Mn₁₃Si₂I₂₄ [No. 147] was studied in r2SCAN+U+rVV10, where its conventional cell volume equals 1290 Å³, its number of formula units Z equals 1 and its volume per atom equals 33.07 Å³. GdNi₄Si [No. 65] was studied in r2SCAN, where its unit cell volume (Z = 2) equals 161.2 Å³. Within r2SCAN, CuHg2GaS4 [I-42m] is found to have a volume of the conventional unit cell of 352.9 Å³ and a number of formula units Z of 2. Within PET-OMat-S (machine-learned potential), Hf₂Sb [No. 139] is found to have a unit cell volume of 131.7 Å³ and a number of formula units Z of 2. Within r2SCAN, NaLaS₂ [No. 164] is found to have a volume of the unit cell (Z = 3) of 310.6 Å³. Within PET-MAD-S 1.6 (machine-learned potential), Ge3C [P3m1] is found to have a unit cell volume of 68.15 Å³, a number of atoms in the cell of 4 and a volume per atom of 17.04 Å³. Ho2V2O7 [Fd-3m] was studied in r2SCAN, where its unit cell volume (88 atoms) equals 987.4 Å³ and its volume per atom equals 11.22 Å³. Within r2SCAN, AgAu2Zn4 [P21/m] is found to have a volume of the unit cell of 222.3 Å³, a number of atoms in the cell of 14 and a volume per atom of 15.88 Å³.